compound  case  functional  ionization energy [eV]
GaB₃N₂P₂  two-dimensional crystal, uniaxial strain of +1% in the sheet plane, transverse to the shortest primitive vector  WC  5.18